Computed values

DFT (r2SCAN) predicts that Eu$_{2}$IrGa$_{3}$ (space group P6$_{3}$/mmc) has a unit cell volume of 237.8 Å³, a number of formula units Z of 2 and a volume per atom of 19.82 Å³.

DFT (r2SCAN) gives V$_{2}$MoO$_{8}$ (space group Cm) a volume of the unit cell of 291.9 Å³, a number of formula units Z of 2 and a volume per atom of 13.27 Å³.